First-principles data

| crystal | space group | theory | result |
|---|---|---|---|
| CuAl5 | C2/m | EAM (force field) | unit-cell volume (Z = 2) 190.6 Å³; volume per atom 15.89 Å³ |
| tetragonal In2ZrI6 | P4/mnc | r2SCAN+rVV10 | cell volume V (Z = 2) 700.7 Å³ |
| Bi2Te3-type indium(III) telluride | R-3m | LDA | volume of the conventional unit cell (hexagonal axes) 437.2 Å³; number of atoms in the cell 15; volume per atom 29.15 Å³ |
| Na4Ge2Te5 | P-1 | r²SCAN | conventional cell volume (Z = 2) 692.6 Å³ |
| tetragonal TiCrIr6 | P4/mmm | HSE | unit cell volume (8 atoms) 111.5 Å³ |
| tetragonal Li2RaGeSe4 | I-42m | r2SCAN+SOC | volume of the unit cell (16 atoms) 430.5 Å³; volume per atom 26.90 Å³ |
| cubic TaPtAl | F-43m | r²SCAN | cell volume V 219.8 Å³; number of formula units Z 4 |
| trigonal Ce2TiO6 | P-3m1 | BLYP+U | volume of the unit cell (Z = 1) 116.8 Å³ |
| monoclinic SnGe2SSe5 | Cm | PET-OMat-S+D3(BJ) (machine-learned potential) | unit cell volume (Z = 2) 415.7 Å³ |
| L12 Pt3In | - | SCAN | volume of the conventional unit cell (4 atoms) 62.69 Å³; volume per atom 15.67 Å³ |
| cubic BaPb3 | Pm-3m | LDA | unit cell volume (4 atoms) 122.9 Å³; volume per atom 30.72 Å³ |
| orthorhombic Ru63Sb | Fmm2 | r²SCAN | cell volume (Z = 4) 3479 Å³ |